First-principles data

formula	symmetry	functional	result
VCo₂Si	#225	hybrid DFT (HSE06)	conventional cell volume (16 atoms) 179.4 Å³; volume per atom 11.21 Å³
In₂PAs	#156	PBE+D3(BJ)	conventional cell volume (4 atoms) 107.6 Å³; volume per atom 26.89 Å³
Mn₃Zn₂In	#123	PET-OMat-S (machine-learned potential)	conventional cell volume 89.12 Å³; number of atoms in the cell 6
FeSe	P63mc	rev-vdW-DF2	conventional cell volume 64.67 Å³; number of atoms in the cell 4
PaOCl	#12	r2SCAN+rVV10	conventional cell volume 247.7 Å³; number of formula units Z 4; volume per atom 20.64 Å³
Nb₅Co₃	#123	DFT (r2SCAN)	conventional cell volume 248.3 Å³; number of atoms in the cell 16; volume per atom 15.52 Å³
Pd₂Si	#194	DFT (r2SCAN)	conventional cell volume (Z = 2) 84.80 Å³
PdIn2Te4	I4/m	DFT (r2SCAN)	conventional cell volume (Z = 2) 470.1 Å³
Al₃NPSb	#8	DFT (r2SCAN)	conventional cell volume 222.7 Å³; number of formula units Z 2
K₂PbTa₂O₇	#139	SevenNet-0 (machine-learned potential)	conventional cell volume (Z = 2) 358.7 Å³
Li₃Ti₃Ir₃SnSi₂	#44	r2SCAN+D3(BJ)-ATM+SOC	conventional cell volume 331.2 Å³; number of formula units Z 2
Cd₅HgSe₄Te₂	#156	PET-OMat-S+D3(BJ) (machine-learned potential)	conventional cell volume 369.4 Å³; number of formula units Z 1
BaSrNI	#160	DFT-PBE	conventional cell volume (hexagonal axes, Z = 3) 365.7 Å³
K₂NiF₆	#225	r2SCAN+rVV10	conventional cell volume (Z = 4) 500.2 Å³
CH3OSCl	P21/c	r2SCAN+rVV10	conventional cell volume (28 atoms) 365.4 Å³
Hf₂ZrW₃N₆	#189	DFT (r2SCAN)	conventional cell volume (Z = 1) 132.3 Å³